Calculated properties

| formula | symmetry | functional | result |
|---|---|---|---|
| Al2PSb | R3m | vdW-DF2 | unit-cell volume (hexagonal axes, 24 atoms) 638.5 Å³ |
| GaPdY2 | P4/mmm | r2SCAN | unit-cell volume 88.56 Å³; number of formula units Z 1; volume per atom 22.14 Å³ |
| Pd2LaSi | R-3m | PBEsol | unit-cell volume (hexagonal axes, Z = 3) 234.8 Å³ |
| UGdLaO6 | C2/m | r2SCAN | unit-cell volume 496.8 Å³; number of atoms in the cell 36 |
| zinc-blende InN | - | MACE-MPA-0 (machine-learned potential) | unit-cell volume 129.7 Å³; number of atoms in the cell 8; volume per atom 16.21 Å³ |
| In4O5Te | C2/m | r2SCAN | unit-cell volume 345.4 Å³; number of atoms in the cell 20; volume per atom 17.27 Å³ |
| C11b PdTi2 | - | PBEsol | unit-cell volume (6 atoms) 93.30 Å³ |
| SiGe | I-4m2 | PET-OMAD-S (machine-learned potential) | unit-cell volume 66.51 Å³; number of formula units Z 2 |
| Lu3SbS6 | R3 | r2SCAN+rVV10 | unit-cell volume (hexagonal axes) 714.6 Å³; number of atoms in the cell 30 |
| BiScKCsTe4 | P2/m | SCAN | unit-cell volume 293.6 Å³; number of atoms in the cell 8; volume per atom 36.70 Å³ |
| Be2Hg4Te5Se | Cm | MACE-MPA-0+D3(BJ) (machine-learned potential) | unit-cell volume (24 atoms) 694.9 Å³; volume per atom 28.96 Å³ |
| Al4Si2SeS | Aem2 | PBEsol | unit-cell volume 717.5 Å³; number of formula units Z 4; volume per atom 22.42 Å³ |
| Al2In3P3As2 | R3m | PBEsol | unit-cell volume (hexagonal axes) 730.2 Å³; number of atoms in the cell 30; volume per atom 24.34 Å³ |
| Sn2InCu8 | C2/m | HSE03 | unit-cell volume 328.3 Å³; number of formula units Z 2 |
| NiCr6Na6O14 | R-3 | PBE+U | unit-cell volume (hexagonal axes, Z = 3) 891.0 Å³ |
| alpha-cristobalite SiO2 | P4_12_12 | PBE | unit-cell volume (12 atoms) 184.4 Å³; volume per atom 15.36 Å³ |